DFT results

DFT (r2SCAN) run on Au4Ag3Ge (I4/mmm, #139) finished: unit cell volume (16 atoms) = 279.5 Å³
AM05 run on SnTi2O (P6_3/mmc, #194) finished: unit cell volume = 114.1 Å³, number of formula units Z = 2
r²SCANh run on Hg7Zn8SnS16 (P1) finished: unit cell volume (Z = 1) = 727.7 Å³
DFT (r2SCAN) run on SnMgAg2Te4 (I-4, #82) finished: unit cell volume (Z = 2) = 538.2 Å³
PBE+U run on Mn5Sr2Ba3O15 (P-3m1, #164) finished: unit cell volume = 316.2 Å³, number of formula units Z = 1
r²SCAN+rVV10 run on Sn2CaSrS4 (P2/m, #10) finished: unit cell volume = 200.4 Å³, number of atoms in the cell = 8
DFT (r2SCAN) run on WCrV (I4mm, #107) finished: unit cell volume = 80.68 Å³, number of formula units Z = 2
RPBE run on C15 Zn2Zr (Fd-3m, #227) finished: unit cell volume = 417.6 Å³, number of formula units Z = 8
DFT (r2SCAN) run on InAg3Cu (Cm, #8) finished: unit cell volume (Z = 2) = 169.9 Å³
DFT (r2SCAN) run on In4PAsSb2 (Amm2, #38) finished: unit cell volume (16 atoms) = 496.5 Å³
SevenNet-0 (machine-learned potential) run on NiPtGeSi (Pmn21) finished: unit cell volume = 116.1 Å³, number of atoms in the cell = 8
r²SCAN+rVV10 run on Ga3Ba12O4 (Im-3, #204) finished: unit cell volume = 1269 Å³, number of formula units Z = 2
DFT-PBE run on Be2BaAs2 (I4/mmm, #139) finished: unit cell volume (10 atoms) = 198.8 Å³
revPBE run on NbTaO5 (P2/m, #10) finished: unit cell volume (Z = 2) = 257.4 Å³
r²SCAN+D4 run on SbOF (Aem2) finished: unit cell volume = 205.7 Å³, number of formula units Z = 4
DFT (r2SCAN) run on sodium yttrium orthosilicate (NaYSiO4) (Pnma, #62) finished: unit cell volume = 366.2 Å³, number of atoms in the cell = 28, volume per atom = 13.08 Å³